First-principles data

| compound | space group | method | result |
|---|---|---|---|
| calcium tetraborate | Pnma | DFT (r2SCAN) | conventional cell volume (48 atoms) 386.9 Å³; volume per atom 8.060 Å³ |
| InBAl₂P₄ | P3m1 | r2SCAN+D3(BJ) | conventional cell volume 154.0 Å³; number of formula units Z 1 |
| SnGeSi₁₄ | Amm2 | PET-MAD-S 1.6 (machine-learned potential) | conventional cell volume 675.7 Å³; number of atoms in the cell 32; volume per atom 21.11 Å³ |
| SrNiCr2O8 | R-3 | r2SCAN+U | conventional cell volume (hexagonal axes, Z = 3) 442.8 Å³ |